{"formula": "orthorhombic Sr6Co(CN2)2N3", "sg": "P2_12_12, #18", "xc": "DFT (r2SCAN)", "vibrational entropy (50 K) [J/(mol K)]": 37, "vibrational entropy (100 K) [J/(mol K)]": 130, "vibrational entropy (200 K) [J/(mol K)]": 293, "vibrational entropy (298 K) [J/(mol K)]": 411, "vibrational entropy (600 K) [J/(mol K)]": 650, "vibrational entropy (1000 K) [J/(mol K)]": 838}
{"formula": "tetragonal Ti5VSb2", "sg": "P-4m2, #115", "xc": "DFT (r2SCAN)", "energy above hull [meV/atom]": 26, "cohesive energy [eV/atom]": 4.55, "states at Fermi level [per eV per atom]": 1.06, "unenhanced Sommerfeld coefficient [mJ/(mol K²)]": 20.00, "density [g/cm³]": 6.40, "formation energy with spin-orbit coupling [eV/atom]": -0.400}
{"formula": "MnCoNi14", "sg": "Amm2", "xc": "DFT (r2SCAN)", "energy above hull [meV/atom]": 38, "cohesive energy [eV/atom]": 4.58, "states at Fermi level [per eV per atom]": 1.03, "unenhanced Sommerfeld coefficient [mJ/(mol K²)]": 38.7, "density [g/cm³]": 9.07}
{"formula": "orthorhombic Ti2AuGa", "sg": "Cmcm, #63", "xc": "PET-OMat, harmonic, on a structure that the potential relaxed and DFT didn't", "ratio of the lowest phonon gap's upper edge to its lower (1 if there is no gap) by a learned potential": 1, "zero-point energy by a learned potential [meV per atom]": 28.5, "vibrational entropy at 298 K by a learned potential [J/(mol K)]": 142.8}